DFT results

formula, symmetry, case, functional, remark, electron effective mass m* [m0], experimental value
PdNiCsF5, "Imma, No. 74", -, r²SCAN+U, -, 3.00, -
BiCuMgK3O6, "C2, No. 5", -, PBEsol, doubtful: the gap is so narrow that the bands may be inverted, 2.99, -
HfLi2K2Se4, "C2/m, No. 12", -, rev-vdW-DF2, doubtful, 0.43, -
ZnSeO3, "Pnma, No. 62", -, r2SCAN, -, 0.84, -
C4H8Cl2N8Zn, P-1, -, r²SCAN+rVV10, -, 4.40, -
LiPaS3, C2/m, -, r²SCAN+rVV10, -, 13.00, -
HgCu2K2Cl6, "C2/m, No. 12", -, r²SCAN+rVV10, -, 0.52, -
Cu2LiRbBr4, "I222, No. 23", -, r2SCAN, -, 0.56, -
tetragonal CaTiO3, I4/mcm, -1.5% uniaxial strain along [110], AM05, doubtful, 0.76, -
La3NbO7, Pnma, -, PBEsol, doubtful, 1.51, -
Rb2LiRhH6, P-3m1, -, r2SCAN, -, 1.06, -
C5H5BrCuN3O2, "P21/c, No. 14", -, r²SCAN+rVV10, -, 30.00, -
Fe5Sm3O12 garnet, -, -, r²SCAN+U, -, 1.10, -
HgBeGe2P4, "I-4, No. 82", -, HISS, -, 0.39, -
Rb2P2S6, "Immm, No. 71", -, r²SCAN+rVV10, -, 0.90, -
NbK7P4, "Pmn21, No. 31", -, r²SCAN+rVV10, -, 3.70, -
MoCsF6, "Immm, No. 71", -, r²SCAN+U, -, 42.00, -
B2 SrO, -, at 20 gigapascals, PBEsol+D3, -, 0.41, "SrO (Fm-3m) at ambient pressure: electron mass 0.77 m_e (polaron, Hall mobility)"
ZnLi2GeTe4, "I-42m, No. 121", -, TASK, -, 0.30, -
Ta2Ca2O7, "C2/m, No. 12", -, r2SCAN, -, 4.70, -
C18H18N8Pd, "P-1, No. 2", -, r²SCAN+rVV10, -, 5.40, -
AcLi2NaP2, "P-3m1, No. 164", -, r2SCAN, -, 0.48, -
C12H9ClN4O3, "Cc, No. 9", -, r²SCAN+rVV10, -, 9.20, -
TiCaAs2O8, "P-3, No. 147", -, r2SCAN, -, 0.93, -
NaLiBeGeSe4, I-4, -1% uniaxial strain along [001], r2SCAN, -, 0.68, -
PuCe2Ca3N6, "C2/m, No. 12", -, r2SCAN, -, 12.00, -
Mo2AgTl3O8, "P-3m1, No. 164", -, r2SCAN, -, 2.10, -
PaScS4, "C2/m, No. 12", -, r²SCAN+rVV10, -, 3.80, -
InCaF5, "C2/c, No. 15", -, r2SCAN, -, 0.66, -
Cd4SSe3, "Pmm2, No. 25", -, HSE06, -, 0.12, -
C11H14Cl2O, "P21, No. 4", -, r²SCAN+rVV10, -, 10.00, -
Ga4LaNaS8, "Fddd, No. 70", -, r2SCAN, -, 0.75, -